Computed values

r2SCAN+rVV10 gives Cs2InAmI6 (cesium indium americium iodide) in Fm-3m, No. 225 a net magnetic moment μ of 0.00 μ_B/atom.
DD-r2SCANH predicts that a substitutional Cl impurity at the O site (2-fold site) in Ba3CaGe2O8 in P-3m1, No. 164 (1 in 16) has a theoretical occupied-unoccupied gap of 3.110 eV, a cell spin magnetic moment of 1 Bohr magnetons and a maximum local spin moment of 0.313 Bohr magnetons.
HSE06 predicts that Rb2KVF6 in P-1 has a theoretical band-gap energy of 3.68 eV.
r²SCAN predicts that the Ca-Mg-Sn compound Ca2MgSn9 in P4/mmm, No. 123 has a resistivity–mean free path product along the worst axis of 19.1 ×10⁻¹⁶ Ω m².
r2SCAN+rVV10 gives Cd2Sn2Sb3P in C2, No. 5 (remark: may be too low, without LO-TO splitting) a phonon cutoff frequency of 315 cm⁻¹.
r2SCAN+rVV10 gives Sb3Te2 in R-3m, No. 166 (remark: elastically unstable) a 11 component of the elastic stiffness tensor in Voigt notation of 62.7 GPa, a 12 component of the elastic stiffness tensor in Voigt notation of 40.0 GPa, a 13 component of the elastic stiffness tensor in Voigt notation of 33.4 GPa, a 33 component of the elastic stiffness tensor in Voigt notation of 49.3 GPa, a 44 component of the elastic stiffness tensor in Voigt notation of -3.4 GPa and a 14 component of the elastic stiffness tensor in Voigt notation of -0.7 GPa.
r²SCAN predicts that thiospinel CuTi2S4 in Fd-3m has an incompressibility of 99 GPa.
BLYP gives Cs2InH5 in P4/mmm (+2% uniaxial strain along [110]) a theoretical band-gap energy of 1.77 eV.
r²SCAN gives KAs4O6Cl in P6/mmm, No. 191 a r2SCAN band gap without spin-orbit coupling of 3.96 eV.
r²SCAN gives Mg4Au3Ge in P4/mmm a formation energy from the elements of -0.47 eV atom⁻¹.
AM05 gives AsSe2 in P-3m1, No. 164 (remark: doubtful) an average vF of 7.293 10⁵ m/s.
r2SCAN+rVV10 gives the Ba-Au-Bi compound BaAu2Bi2 in I4/mmm, No. 139 a modulus of elasticity in shear of 14.2 GPa, an elastic modulus (E) of 39.7 GPa, a Poisson coefficient of 0.40, a calculated density of 11.1 g/cm^3, a bulk modulus −V(∂P/∂V) of 64.3 GPa and a universal anisotropy factor AU of 1.5.